Simulation summary

[GGA-PBEsol] WReO6 (space group P4/mmm, #123): unit cell volume (8 atoms) = 108.7 Å³